DFT results

VW intermetallic (Pm-3m) was studied in r²SCAN, where its real permittivity ε′ at 633 nm equals 2.5 and its imaginary dielectric function ε2(633 nm) equals 25.
Within r²SCAN, Mg6IrIn2 intermetallic (P-62m) is found to have a real permittivity ε′ at 633 nm of -15 and an imaginary dielectric function ε2(633 nm) of 24.